Calculated properties

CrW3S8 (P-6m2)
functional: r2SCAN+rVV10
Fermi-level DOS including spin-orbit effects: 0.08 per eV per atom
spin-orbit-corrected cohesive energy E$_{coh}$: 5.20 eV atom⁻¹

Ga$_{2}$ZrHf$_{2}$ (P4/mbm)
functional: r2SCAN
Fermi-level DOS including spin-orbit effects: 0.72 per eV per atom